1. Ba2LaAlSe5 (Cmc21): r2SCAN+rVV10 shifted to the HSE06 gap refractive index at long wavelengths 2.37, electronic permittivity 5.61, refractive index at 589 nm 2.52, birefringence at long wavelengths 0.043, birefringence at 589 nm 0.048, onset of direct absorption at 1 per μm 2.70 eV
2. C18H20Br2N4O6 (P-1): r2SCAN+rVV10 shifted to the HSE06 gap refractive index at long wavelengths 1.75, electronic permittivity 3.05, refractive index at 589 nm 1.79, birefringence at long wavelengths 0.437, birefringence at 589 nm 0.500, Abbe number 22
3. MgTeCl6 (C2/m): r2SCAN+rVV10 shifted to the HSE06 gap refractive index at long wavelengths 2.14, electronic permittivity 4.59, refractive index at 589 nm 2.27, birefringence at long wavelengths 0.094, birefringence at 589 nm 0.103, Abbe number 11
4. AgMg3(CO3)4 (C2): r2SCAN shifted to the HSE06 gap refractive index at long wavelengths 2.03, electronic permittivity 4.14, refractive index at 589 nm 1.37, birefringence at long wavelengths 0.582, birefringence at 589 nm 0.947, onset of direct absorption at 1 per μm 1.49 eV
5. La3Al2MoO9 (P-3m1): r2SCAN+U shifted to the HSE06 gap refractive index at long wavelengths 2.25, electronic permittivity 5.05, refractive index at 589 nm 2.39, birefringence at long wavelengths 0.005, birefringence at 589 nm 0.005, onset of direct absorption at 1 per μm 2.35 eV
6. CsTlCeBr6 (P-31c): r2SCAN+rVV10 shifted to the HSE06 gap refractive index at long wavelengths 1.88, electronic permittivity 3.55, refractive index at 589 nm 2.08, birefringence at long wavelengths 0.081, birefringence at 589 nm 0.208, onset of direct absorption at 1 per μm 2.34 eV
7. ZrGeTe4 (Cmc21): r2SCAN+rVV10 shifted to the HSE06 gap refractive index at long wavelengths 3.67, electronic permittivity 13.5, refractive index at 589 nm 4.16, birefringence at long wavelengths 0.551, birefringence at 589 nm 0.915, onset of direct absorption at 1 per μm 1.11 eV
8. CdSnAsP (I212121): r2SCAN+rVV10 shifted to the HSE06 gap refractive index at long wavelengths 3.37, electronic permittivity 11.4, refractive index at 589 nm 4.10, birefringence at long wavelengths 0.049, birefringence at 589 nm 0.109, onset of direct absorption at 1 per μm 0.85 eV
9. SrLa2H8 (Immm): r2SCAN shifted to the HSE06 gap refractive index at long wavelengths 2.38, electronic permittivity 5.67, refractive index at 589 nm 2.59, birefringence at long wavelengths 0.091, birefringence at 589 nm 0.138, onset of direct absorption at 1 per μm 2.93 eV
10. AgBiGe2O6 (C2/c): r2SCAN shifted to the HSE06 gap refractive index at long wavelengths 2.00, electronic permittivity 3.99, refractive index at 589 nm 2.05, birefringence at long wavelengths 0.018, birefringence at 589 nm 0.021, Abbe number 24
11. CeCdCl6 (C2/m): r2SCAN+rVV10 shifted to the HSE06 gap refractive index at long wavelengths 1.94, electronic permittivity 3.75, refractive index at 589 nm 2.04, birefringence at long wavelengths 0.086, birefringence at 589 nm 0.117, Abbe number 9.1
12. KNaLaBiO5 (P4/nmm): r2SCAN shifted to the HSE06 gap refractive index at long wavelengths 1.91, electronic permittivity 3.64, refractive index at 589 nm 1.99, birefringence at long wavelengths 0.013, birefringence at 589 nm 0.016, Abbe number 13
13. K2MgCl4 (I4/mmm): r2SCAN+rVV10 shifted to the HSE06 gap refractive index at long wavelengths 1.61, electronic permittivity 2.60, refractive index at 589 nm 1.63, birefringence at long wavelengths 0.001, birefringence at 589 nm 0.000, Abbe number 51
14. KBa2AcF8 (I-4m2): r2SCAN shifted to the HSE06 gap refractive index at long wavelengths 1.49, electronic permittivity 2.22, refractive index at 589 nm 1.50, birefringence at long wavelengths 0.001, birefringence at 589 nm 0.001, Abbe number 96
15. Fr2AgGaCl6 (Fm-3m): r2SCAN+rVV10 shifted to the HSE06 gap refractive index at long wavelengths 1.90, electronic permittivity 3.63, refractive index at 589 nm 1.96, onset of direct absorption at 1 per μm 3.07 eV, calculated onset above band gap 0.73 eV, onset of direct absorption at 10 per μm 4.24 eV
16. K2Tl3Br5 (C2/m): r2SCAN+rVV10 shifted to the HSE06 gap refractive index at long wavelengths 1.98, electronic permittivity 3.91, refractive index at 589 nm 2.06, birefringence at long wavelengths 0.142, birefringence at 589 nm 0.165, Abbe number 16
17. NaPbErCl6 (P-31c): r2SCAN+rVV10 shifted to the HSE06 gap refractive index at long wavelengths 1.83, electronic permittivity 3.37, refractive index at 589 nm 1.88, birefringence at long wavelengths 0.015, birefringence at 589 nm 0.015, Abbe number 27
18. NaCuNi2F8 (Cmmm): r2SCAN+U shifted to the HSE06 gap refractive index at long wavelengths 1.93, electronic permittivity 3.71, refractive index at 589 nm 2.64, birefringence at long wavelengths 0.192, birefringence at 589 nm 0.767, onset of direct absorption at 1 per μm 1.88 eV
19. CuSe3Br (Pmna): r2SCAN shifted to the HSE06 gap refractive index at long wavelengths 2.58, electronic permittivity 6.68, refractive index at 589 nm 2.94, birefringence at long wavelengths 0.491, birefringence at 589 nm 0.692, onset of direct absorption at 1 per μm 2.39 eV
20. C6H6Br3N (P21/m): r2SCAN+rVV10 shifted to the HSE06 gap refractive index at long wavelengths 1.83, electronic permittivity 3.36, refractive index at 589 nm 1.88, birefringence at long wavelengths 0.407, birefringence at 589 nm 0.459, Abbe number 24
21. Bi2CuSbS5 (Cmc21): r2SCAN shifted to the HSE06 gap with spin–orbit coupling refractive index at long wavelengths 3.69, electronic permittivity 13.6, refractive index at 589 nm 4.28, birefringence at long wavelengths 0.502, birefringence at 589 nm 0.498, onset of direct absorption at 1 per μm 1.03 eV
22. Li2MgMnBr6 (R3): r2SCAN+U shifted to the HSE06 gap refractive index at long wavelengths 1.88, electronic permittivity 3.52, refractive index at 589 nm 1.92, birefringence at long wavelengths 0.003, birefringence at 589 nm 0.005, Abbe number 31
23. Sr2GeSe4 (P21/m): r2SCAN+rVV10 shifted to the HSE06 gap refractive index at long wavelengths 2.39, electronic permittivity 5.69, refractive index at 589 nm 2.56, birefringence at long wavelengths 0.033, birefringence at 589 nm 0.071, onset of direct absorption at 1 per μm 2.37 eV
24. CH8BLiN2O (C2/c): r2SCAN+rVV10 shifted to the HSE06 gap refractive index at long wavelengths 1.56, electronic permittivity 2.44, refractive index at 589 nm 1.58, birefringence at long wavelengths 0.121, birefringence at 589 nm 0.126, Abbe number 51
25. Rb2CeCoO4 (I-4): r2SCAN+U shifted to the HSE06 gap refractive index at long wavelengths 1.88, electronic permittivity 3.54, refractive index at 589 nm 1.97, birefringence at long wavelengths 0.041, birefringence at 589 nm 0.044, Abbe number 9.1
26. CaBi2O4 (Fdd2): r2SCAN shifted to the HSE06 gap refractive index at long wavelengths 2.39, electronic permittivity 5.70, refractive index at 589 nm 2.58, birefringence at long wavelengths 0.131, birefringence at 589 nm 0.202, onset of direct absorption at 1 per μm 2.33 eV
27. Fr2KYF6 (Fm-3m): r2SCAN shifted to the HSE06 gap refractive index at long wavelengths 1.51, electronic permittivity 2.28, refractive index at 589 nm 1.52, Abbe number 85, onset of direct absorption at 1 per μm 8.44 eV, calculated onset above band gap 0.09 eV
28. CsBePuS3 (P21/m): r2SCAN+rVV10 shifted to the HSE06 gap refractive index at long wavelengths 2.11, electronic permittivity 4.44, refractive index at 589 nm 2.27, birefringence at long wavelengths 0.237, birefringence at 589 nm 0.433, onset of direct absorption at 1 per μm 2.30 eV
29. Li2GdHoF8 (I-4): r2SCAN shifted to the HSE06 gap refractive index at long wavelengths 1.46, electronic permittivity 2.14, refractive index at 589 nm 1.47, birefringence at long wavelengths 0.012, birefringence at 589 nm 0.012, Abbe number 130
30. Rb2LiNiF6 (I4/mmm): r2SCAN+U shifted to the HSE06 gap refractive index at long wavelengths 1.57, electronic permittivity 2.46, refractive index at 589 nm 1.60, birefringence at long wavelengths 0.097, birefringence at 589 nm 0.112, Abbe number 23
31. I2O5 (P21/c): r2SCAN shifted to the HSE06 gap refractive index at long wavelengths 2.15, electronic permittivity 4.61, refractive index at 589 nm 2.23, birefringence at long wavelengths 0.222, birefringence at 589 nm 0.265, Abbe number 17
32. Rb2LiCuCl6 (Fm-3m): r2SCAN shifted to the HSE06 gap refractive index at long wavelengths 2.23, electronic permittivity 4.99, refractive index at 589 nm 2.10, onset of direct absorption at 1 per μm 1.52 eV, calculated onset above band gap 0.27 eV, onset of direct absorption at 10 per μm 1.71 eV